{"compound": "rhombohedral Sr3IrO6", "space_group": "R-3", "system": "evaluated at temperature T = 300 K", "method": "DFT-r2SCAN", "phonon thermal conductivity (κph) [W/m·K]": 5.7, "lattice thermal conductivity without isotope scattering [W/m·K]": 5.7, "κL at 100 nm grain size [W/m·K]": 3.2, "thermal diffusivity of the lattice [mm²/s]": 2.7, "isochoric volumetric heat capacity [MJ/(m³ K)]": 2.12, "anharmonic phonon line width in % of frequency (heat-capacity-weighted average)": 2.0}
{"compound": "triclinic C6H6AlIO2", "space_group": "P-1", "system": "at 2 GPa", "method": "r2SCAN+D3(BJ)", "remark": "doubtful", "average electron effective mass [mₑ]": 2.88}